compound  symmetry  functional  result
NaBNH5  Pbca  r2SCAN+rVV10  highest phonon frequency 3542 cm-1; mean phonon frequency 1090 cm-1; Debye temperature of the mean phonon frequency 2091 K; widest phonon gap 1148 cm-1; zero point energy 202.7 meV/atom; isochoric specific heat at 298 K 1.62 J/(g K)
Mo2C(010)/La2Si2O7(001) interface  -  r2SCAN+rVV10  shortest distance across 2.08 Å
Pt3PdSc4  P4/mmm  r2SCAN  resistivity times mean free path along worst axis 9.02 ×10⁻¹⁶ Ω m²
NbAm2YbO6  P21/c  r2SCAN  mean Bader charge (Yb) 1.88 e; mean Bader charge (Am) 1.75 e; mean Bader charge (Nb) 2.75 e; mean Bader charge (O) -1.35 e